Task: estimate the r2SCAN meta-GGA result for Zr$_{2}$TiN$_{3}$ [I4/mmm, no. 139].
Answer: volume of the unit cell (Z = 2) 136.1 Å³ and volume per atom 11.34 Å³